First-principles data

At the DFT (r2SCAN) level, Co<sub>3</sub>MnHf<sub>2</sub> (space group R-3m) shows an enthalpy of formation of -0.3 eV per atom.